First-principles data

At the PET-OMat-S (machine-learned potential) level, tetragonal Al$_{2}$CuCo$_{3}$ in P4mm shows a unit-cell volume (Z = 1) of 70.57 Å³.
At the DFT-LDA level, trigonal HfAl$_{2}$CdO$_{6}$ in P-3m1 shows a unit-cell volume (Z = 1) of 108.7 Å³.
At the MACE-MPA-0 (machine-learned potential) level, LiAgO2 in C2/m shows a unit-cell volume of 90.40 Å³ and a number of atoms in the cell of 8.
At the PET-OMat-S+D3(BJ) (machine-learned potential) level, orthorhombic CaSrBa$_{2}$S$_{4}$ in Imma shows a unit-cell volume of 910.9 Å³ and a number of atoms in the cell of 32.
According to r2SCAN meta-GGA, tetragonal CoCs$_{2}$SiO$_{4}$ in I-4 has a unit-cell volume of 273.9 Å³ and a number of formula units Z of 2.
According to r2SCAN meta-GGA, monoclinic LaAcAg$_{2}$Se$_{4}$ in P2/m has a unit-cell volume (8 atoms) of 215.7 Å³ and a volume per atom of 26.96 Å³.
According to DFT (PBE), orthorhombic Ti$_{2}$CaSrO$_{6}$ in Imm2 has a unit-cell volume (20 atoms) of 240.0 Å³.
At the r2SCAN+rVV10 level, Li2CuTaTe4 in P222 shows a unit-cell volume of 231.2 Å³, a number of atoms in the cell of 8 and a volume per atom of 28.90 Å³.
At the r2SCAN meta-GGA level, orthorhombic HgNa$_{2}$Br$_{2}$Cl$_{2}$ in Cmmm shows a unit-cell volume of 377.1 Å³ and a number of atoms in the cell of 14.
According to optB88-vdW, hexagonal SnPt has a unit-cell volume (Z = 2) of 85.99 Å³ and a volume per atom of 21.50 Å³.
According to PET-OMat-S (machine-learned potential), NdPt2Zn3 in P6/mmm has a unit-cell volume of 109.0 Å³ and a number of formula units Z of 1.
According to DFT (PBE), orthorhombic TiZrO$_{4}$ in Pmmm has a unit-cell volume of 143.3 Å³ and a number of atoms in the cell of 12.
According to PBE+D3(BJ), triclinic Bi$_{2}$Sb$_{2}$S$_{3}$Se$_{3}$ in P1 has a unit-cell volume of 258.9 Å³ and a number of atoms in the cell of 10.
According to HSE06 hybrid DFT, tetragonal SnIn$_{2}$ZnAs$_{4}$ in I-42m has a unit-cell volume of 432.0 Å³ and a number of atoms in the cell of 16.
At the rev-vdW-DF2 level, TiMoSe2Te2 in P-6m2 shows a unit-cell volume of 140.4 Å³, a number of formula units Z of 1 and a volume per atom of 23.40 Å³.
At the DFT (PBEsol) level, orthorhombic IrTi$_{2}$Si$_{5}$ in C222 shows a unit-cell volume (16 atoms) of 215.9 Å³.